Compound	Symmetry	Theory	Mean atomic volume [Å³ per atom]
Ca1 F1 O3 P1	P3̄m1	DFT (r2SCAN)	14.4